DFT results

Calculations on Ti3Cu4Sn2 [P-62m] with r2SCAN+SOC yield a cell volume (Z = 1) of 142.7 Å³.
With GGA-PBE, we obtain for aluminum gallium antimonide (AlGa$_3$Sb$_4$) [P$\bar{4}$3m, no. 215] a unit cell volume (8 atoms) of 240.4 Å³.
Calculations on orthorhombic CaZrO3 [Pnma] with GGA-PBEsol yield a volume of the unit cell of 254.4 Å³ and a number of formula units Z of 4.
With GGA-PBEsol, we obtain for LiTlRuH6 [P312] a unit cell volume (Z = 1) of 92.79 Å³.
Calculations on Sn$_3$Te$_2$Se [Immm, no. 71] with r2SCAN+rVV10 yield a cell volume (Z = 2) of 361.0 Å³.
Calculations on InGaAsSb [R3m, no. 160] with HISS yield a cell volume V (hexagonal axes) of 677.0 Å³ and a number of formula units Z of 6.
Calculations on B$_2$AsBi [P$\bar{4}$m2, no. 115] with GGA-PBE yield a volume of the conventional unit cell of 68.75 Å³, a number of formula units Z of 1 and a volume per atom of 17.19 Å³.
With r2SCAN+U, we obtain for strontium indium uranium oxide (Sr$_2$InUO$_6$) [P2$_1$/c, no. 14] a conventional cell volume (Z = 2) of 294.4 Å³ and a volume per atom of 14.72 Å³.
With PET-OMat-S (machine-learned potential), we obtain for titanium tin sulfide (TiSnS$_4$) [Imma, no. 74] a volume of the unit cell of 536.3 Å³ and a number of formula units Z of 4.
Calculations on InSb (indium antimonide) with GGA-PBE yield a cell volume (8 atoms) of 289.9 Å³.
Calculations on strontium indium nitride (Sr$_3$InN$_3$) [P6$_3$/m, no. 176] with r²SCAN yield a volume of the conventional unit cell (14 atoms) of 286.0 Å³.
Calculations on MnTe (manganese telluride) [P6$_3$/mmc, no. 194] with GGA-PBEsol (remark: doubtful) yield a unit-cell volume (4 atoms) of 84.52 Å³.